First-principles data

Br₈Ca₃Cd [R3̄m] | r2SCAN+rVV10 | first-neighbor distance r(Cd–Br): 2.82 Å | first-neighbor distance r(Ca–Br): 2.88 Å
Mg₂Ni₂Sn [Immm] | r2SCAN+rVV10 | compression modulus: 92 GPa
MgY3C [Pm-3m], on the lattice of MgY3O | r2SCAN | average nearest-neighbor distance: 2.618 Å | avg. NN distance at the C site (6 neighbors): 2.417 Å
θ-tantalum nitride, dilute Al solute | r2SCAN (remark: it replaces Ta; with a chemical potential of -1.59 eV for the replaced atom) | solution enthalpy referenced to the pure solute element: 1.26 eV
Co₆Ge₆Li [P6/mmm], (101̄0) surface plane | r2SCAN | specific surface energy: 1.6 J/m^2
BiFMoO₄ [C2/m], (001) surface plane, outermost layer O, subsurface Mo, from the bulk band edges | r2SCAN | VBM depth below vacuum: 8.9 eV
ordered Mg₀.₇₅Hg₀.₂₅ [Pm3̄m] | r2SCAN, from the Fermi surface | mean plasma energy ħω_p: 7.81 eV
Al₄Pt₃SiY₂ [P4̄m2] | r2SCAN | Y-4d N(EF) per eV per Y atom: 0.93 | Pt-5d N(EF) per eV per Pt atom: 0.25 | Al-3p N(EF) per eV per Al atom: 0.48 | Si-3p N(EF) per eV per Si atom: 0.23
Sr₂MgWO₆ (strontium magnesium tungstate) [P2₁/c] | r2SCAN | average Bader charge of Sr: 1.64 e | average Bader charge of Mg: 1.76 e | average Bader charge of W: 3.13 e | average Bader charge of O: -1.36 e
CrCu₂GeSe₄ [I4̄2m], biaxial ε∥ = -1.5%, (001) plane | PBEsol | cell length a: 5.564 Å | lattice parameter c: 11.12 Å | mass per unit volume: 5.476 g/cm^3 | average nearest-neighbor distance: 2.392 Å | shortest Se nearest-neighbour distance: 2.375 Å | longest Se–neighbour distance in the first coordination sphere: 2.448 Å
Cu₄InLu [F4̄3m] | r2SCAN | lowest zone-centre optic mode frequency (negative when imaginary): 111.0 cm^-1
MgS (magnesium sulfide) [R3m], holes | r2SCAN + SOC | thermoelectric power (TEP) at 300 K with doping of 1e+18 per cubic centimetre: 597 μV/K | thermoelectric power (TEP) at 300 K with doping of 1e+19 per cubic centimetre: 401 μV/K | thermoelectric power (TEP) at 300 K with doping of 1e+20 per cubic centimetre: 223 μV/K | thermoelectric power (TEP) at 300 K with doping of 1e+21 per cubic centimetre: 109 μV/K
KNaNpSe₃ [P2₁/m] | r2SCAN+rVV10 | average volume of potassium atoms by Bader partitioning: 20.7 Å^3 | average volume of sodium atoms by Bader partitioning: 10.1 Å^3 | average volume of neptunium atoms by Bader partitioning: 20.8 Å^3 | average volume of selenium atoms by Bader partitioning: 38.9 Å^3
CuTe₂Y [P3m1] | r2SCAN | powder SHG coefficient: 49.3 pm/V | largest nonlinear optical coefficient d with fundamental and second harmonic polarised in the same direction: 61.5 pm/V | Miller's rule coefficient Δ: 0.053 pm/V
WMo3Te2S6 [P-6m2] | r2SCAN + SOC (remark: The undoped crystal's own electrons and holes change the coefficient by 10 μV/K or more up to 10²⁰ per cm³ at 300 K, up to 10²⁰ at 600 K and up to 10²¹ at 900 K, and the second set's often at heavier doping and lower temperature too. Those values, of which some even have their sign reversed, hang on the overlap, and on giving electrons and holes the same relaxation time. r2SCAN can close a real gap) | intrinsic Seebeck coefficient at 300 K with DOS scattering: 5 μV/K | intrinsic Seebeck coefficient at 600 K with DOS scattering: 0 μV/K | intrinsic Seebeck coefficient at 900 K with DOS scattering: -3 μV/K
H₉NaRbRe [Pnma] | HSE06 | computed minimum direct band gap: 6.64 eV | bandgap calculated with spin–orbit coupling (SOC): 6.40 eV | computed Eg^dir (with SOC): 6.42 eV
CTi₂VZn [P4/mmm] | r2SCAN | Ti-3d N(EF) per eV per Ti atom: 0.89 | V-3d N(EF) per eV per V atom: 0.95 | Zn-3d N(EF) per eV per Zn atom: 0.024 | C-2p N(EF) per eV per C atom: 0.044
MnSe₂ (manganese diselenide) [R3̄m] | r2SCAN+rVV10 | ωp: 1.96 eV | Fermi-surface rms average of vF: 3.56 ×10⁵ m/s | ρ0λ product: 48.0 ×10⁻¹⁶ Ω m² | ħω_p,min: 1.70 eV | largest intraband plasma frequency: 2.07 eV | product of resistivity and electron mean free path along the most favourable axis: 43.1 ×10⁻¹⁶ Ω m²
C₄H₁₀NO₅Re [Pca2₁], under 2 GPa | r2SCAN+D3(BJ) (remark: doubtful) | orientationally averaged effective hole mass (harmonic average): 5.421 m0
Sc5P3 [P63/mcm] | r2SCAN | bare intraband plasma frequency ħω_p: 2.48 eV | lowest principal unscreened plasma frequency: 2.08 eV | ħω of the lowest plasmon: 17.32 eV | solar-weighted absorptance of an optically thick sample: 53 % | light transmittance τv of a 10 nm layer: 45 % | hyperbolic window width: 0.00 eV
LiI·H₂O [Pmma] | r2SCAN+rVV10 | unsigned quadrupole coupling constant (QCC) of O: 8.69 MHz | highest ν_NQR(O): 2.39 MHz | Vzz(H): 3.74 ×10²¹ V/m² | asymmetry parameter of the electric field gradient at H: 0.12 | unsigned quadrupole coupling constant (QCC) of H: 0.259 MHz | highest ν_NQR(H): 0.202 MHz
CuLa₂Pt [Amm2] | r2SCAN | elastic stiffness constant C11: 91.6 GPa | elastic stiffness constant C12: 53.4 GPa | elastic stiffness constant C13: 63.1 GPa | elastic stiffness constant C22: 89.1 GPa | elastic stiffness constant C23: 59.2 GPa | elastic stiffness constant C33: 80.9 GPa
Au₂Pd₂Zn₃ [C2/m] | r2SCAN | average volume of palladium atoms by Bader partitioning: 17.3 Å^3 | average volume of gold atoms by Bader partitioning: 21.3 Å^3 | average volume of zinc atoms by Bader partitioning: 11.5 Å^3
Lu₂Se₃ (lutetium(III) selenide) [R3̄m], at the lattice parameters of Lu₂S₃ | r2SCAN+D3(BJ) | average nearest-neighbor distance: 2.688 Å | first-shell ⟨d⟩ at the Se site: 2.759 Å